1T-PtSe2 [P-3m1], at 300 K / r²SCAN+rVV10 / frequency below which heat is carried (50%): 72 cm-1 / frequency below which heat is carried (90%): 128 cm-1
MnGaIrO6 [C2/c], at 600 K / r²SCAN+U / frequency below which heat is carried (50%): 73 cm-1 / frequency below which heat is carried (90%): 209 cm-1
RbSc5Te8 [#12], at 300 K / r²SCAN+rVV10 / frequency below which heat is carried (50%): 41 cm-1 / frequency below which heat is carried (90%): 166 cm-1
Ta3N5 [Cmcm], at 600 K / r2SCAN meta-GGA / frequency below which heat is carried (50%): 63 cm-1 / frequency below which heat is carried (90%): 255 cm-1
stannite Cu2HgGeS4 [#121], at 300 K / r2SCAN meta-GGA / frequency below which heat is carried (50%): 26 cm-1 / frequency below which heat is carried (90%): 88 cm-1
spinel Co2FeS4, at 600 K / r2SCAN meta-GGA / frequency below which heat is carried (50%): 76 cm-1 / frequency below which heat is carried (90%): 200 cm-1
Ca2PbSi3O9 [P-1], at 600 K / r2SCAN meta-GGA / frequency below which heat is carried (50%): 43 cm-1 / frequency below which heat is carried (90%): 371 cm-1
AgAl3As2Te2 [#115], at 600 K / r²SCAN+rVV10 / frequency below which heat is carried (50%): 68 cm-1 / frequency below which heat is carried (90%): 188 cm-1
AgAlGeSe4 [#82], at 600 K / r²SCAN+rVV10 / frequency below which heat is carried (50%): 24 cm-1 / frequency below which heat is carried (90%): 72 cm-1
HgCdTeSe [#160], at 300 K / r²SCAN+rVV10 / frequency below which heat is carried (50%): 33 cm-1 / frequency below which heat is carried (90%): 84 cm-1
Co5MnSe8 [#216], at 600 K / r2SCAN meta-GGA / frequency below which heat is carried (50%): 56 cm-1 / frequency below which heat is carried (90%): 134 cm-1
Tb2Sn2O7 (terbium tin oxide) [#227], at 300 K / r2SCAN meta-GGA / frequency below which heat is carried (50%): 48 cm-1 / frequency below which heat is carried (90%): 207 cm-1
Ba3SrCa2Te6 [#12], at 600 K / r²SCAN+rVV10 / frequency below which heat is carried (50%): 41 cm-1 / frequency below which heat is carried (90%): 82 cm-1
Cu2HgSnS4 [#31], at 300 K / r2SCAN meta-GGA / frequency below which heat is carried (50%): 25 cm-1 / frequency below which heat is carried (90%): 88 cm-1
BaBiBO4 (barium bismuth oxyborate) [#11], at 300 K / r2SCAN meta-GGA / frequency below which heat is carried (50%): 40 cm-1 / frequency below which heat is carried (90%): 206 cm-1
Cu3Au-type Ni3Sn, at 600 K / r2SCAN meta-GGA / frequency below which heat is carried (50%): 114 cm-1 / frequency below which heat is carried (90%): 193 cm-1